Calculated properties

Compound, Space group, Functional, Unit cell volume [Å³], Number of formula units Z
K3Cl2Br, P-6m2, revPBE+D3(BJ), 199.6, 1